DFT results

Ba₂SiTe₄ (No. 11), positive charge carriers (holes) by r2SCAN + SOC -> highest power factor over relaxation time (300 K) 5.3 ×10¹⁰ W/(m K² s), highest power factor over relaxation time (600 K) 13 ×10¹⁰ W/(m K² s), highest power factor over relaxation time (900 K) 21 ×10¹⁰ W/(m K² s)
MgNbF6 (C2/m) by DFT (r2SCAN) -> density 3.32 g/cm³
Sc₄GeTe₃ (No. 65) by PBEsol + SOC -> plasma energy 3.4 eV, root mean square Fermi speed 0.46 ×10⁶ m/s, states of both spins at Fermi level 0.49 per eV per atom, electron phonon coupling lambda 0.28, transport electron phonon coupling 0.33, phonon energy below which half of the transport coupling lies 17 meV
ScYCSe (No. 186), neutral vacant Se site, 32-atom host supercell by DFT (PBEsol) -> density of states within about 0.4 eV of the Fermi level 0.268 states/eV per atom
GeSn₄SeTe₄ (No. 107) by HISS -> theoretical smallest direct gap 0.632 eV, hole mass (harmonic mean over directions) 0.098 m_e
NbZnLaBaO₆ (No. 1) by hybrid DFT (HSE06) -> bulk modulus 142 GPa
Ga₆CrAm₂ (No. 225) by DFT (r2SCAN) -> volume 19.6 Å³ per atom
PdRhLaCa (No. 38) by DFT (r2SCAN) -> bulk modulus 67 GPa